Computed values

tetragonal Ba2MgAg4Ga3 in P-4m2 was studied in r²SCAN, where its maximum ρλ over the transport axes equals 24.5 ×10⁻¹⁶ Ω m². Within r²SCAN, hexagonal YPt2Sn in P63/mmc is found to have a maximum ρλ over the transport axes of 26.0 ×10⁻¹⁶ Ω m². Within r²SCAN, orthorhombic Ti5Pd6Sn in Immm is found to have a maximum ρλ over the transport axes of 19.5 ×10⁻¹⁶ Ω m² and a spin polarization P of the electric current of 18 %. Within r²SCAN, monoclinic Ta2Ru3Pt2 in C2/m is found to have a maximum ρλ over the transport axes of 17.2 ×10⁻¹⁶ Ω m².